DFT results

## Zr2WTi2C5 (R3m)
r²SCAN results
density of states within about 0.2 eV of the Fermi energy: 0.220 states/eV per atom

## monoclinic S$_{2}$Sb$_{5}$Se$_{5}$ (C2/m)
r²SCAN+rVV10 results
DOS at the Fermi level: 0.19 per eV per atom

## rhombohedral BClEu$_{2}$N$_{2}$ (R$\bar{3}$m)
r²SCAN results
net spin moment: 2.33 μB per atom

## monoclinic Ca$_{3}$Cl$_{8}$Cs$_{2}$ (C2/m)
r²SCAN+rVV10 results
electron effective mass m*: 0.53 m₀

## BaAu2F8 (I422)
r²SCAN + SOC results
spin splitting ΔE$_{VB}$: 0.00 meV
CB spin splitting: 0.00 meV

## orthorhombic Ir$_{2}$S$_{3}$ (Pbcn)
GW (G₀W₀@r²SCAN) results
QP weight at the VBM: 0.77
quasiparticle renormalization factor Z at the CBM: 0.77

## hexagonal Li$_{4}$O$_{3}$ (P$\bar{6}$m2)
r²SCAN results
computed bandgap energy: 3.36 eV

## glassy TiO$_{2}$, Cu-on-Ti substitution (Cu$_\text{Ti}$), ⟨…⟩ over sites
HSE06 results
remark: this method missed its lab check; a learned potential made the glass; often inside a band
E$_{t}$ − E$_{V}$, vertical transition -2 → -3: 4.46 eV
-2 → -3 charge transition level below the conduction band bottom, atoms fixed in the relaxed structure of charge state -2: -0.22 eV

## tetragonal Mo$_{2}$NbPt (P4/mmm)
PET-MAD-S 1.6 (machine-learned potential) results
volume per atom: 16.0 Å^3/atom

## tetragonal Bi$_{4}$I$_{2}$Ru (I4/m), 600 K
r²SCAN+rVV10 results
cubic force at classical thermal amplitudes (% of harmonic): 26
Γ$_{4ph}$ as a percentage of Γ$_{total}$ for heat-carrying phonons: 24
100 × κ$_{C}$/(κ$_{P}$ + κ$_{C}$): 19

## orthorhombic Ni$_{3}$Ta$_{4}$ (Cmmm)
r²SCAN results
density of states within about 0.4 eV of the Fermi energy: 0.860 states/eV per atom

## trigonal GeO$_{6}$SrTe (P312)
r²SCAN results
remark: signs depend on the cell's orientation
electrooptic constant r$_{22}$: 0.66 pm/V
electrooptic constant r$_{41}$: 0.04 pm/V

## triclinic C$_{17}$H$_{18}$N$_{2}$S$_{2}$ (P$\bar{1}$)
HSE06 results
computed bandgap energy: 4.17 eV

## orthorhombic AgAsO$_{4}$Sr (Cmcm), La-on-Sr substitution (La$_\text{Sr}$), equilibrated with the crystal's decomposition phases
r²SCAN with HSE06 band edges results
formation energy (E$_{F}$ = E$_{g}$/2): 0.80 eV

## cubic GeHf$_{3}$O$_{8}$ (P$\bar{4}$3m)
r²SCAN results
specific isochoric heat capacity c$_{v}$ at T = 298 K: 0.297 J g⁻¹ K⁻¹

## rhombohedral Bi$_{2}$NiO$_{6}$Pt (R3)
r²SCAN+U results
electron effective mass in the ab plane: 0.69 m₀
conduction-band effective mass along c: 0.67 m₀